When NiPdSi2 (P21/m) is calculated with DFT (r2SCAN), the unit cell volume (Z = 2) is 107.1 Å³ and the volume per atom is 13.39 Å³.
We ran EAM (force field) on Cu (Fm-3m) and found that its cell volume is 47.24 Å³ and its number of atoms in the cell is 4.
When monoclinic Pb3SSe2SnTe (C2/m, monoclinic) is calculated with DFT (r2SCAN), the unit cell volume (32 atoms) is 944.5 Å³ and the volume per atom is 29.52 Å³.
When tetragonal GeNbRu4Zn2 (P4/mmm, tetragonal) is calculated with hybrid DFT (HSE06), the cell volume V is 110.4 Å³ and the number of atoms in the cell is 8.
When tetragonal Ca2ScSi2 (P4/mbm, tetragonal) is calculated with DFT (r2SCAN), the unit cell volume (10 atoms) is 239.0 Å³.
We ran DFT (LDA) on trigonal AlGdO3 (P3m1, trigonal) and found that its unit cell volume (Z = 1) is 58.33 Å³ and its volume per atom is 11.67 Å³.
When monoclinic Tb4Te3Tl (P2/c, monoclinic) is calculated with r2SCAN+rVV10, the unit cell volume is 472.0 Å³ and the number of atoms in the cell is 16.
When KTP-type AsKO5Ti is calculated with PBE0, the unit cell volume is 935.0 Å³ and the number of atoms in the cell is 64.